Simulation summary

According to LDA, Nb5Cu (P4/mmm) has an average volume per atom of 16.2 A^3/atom.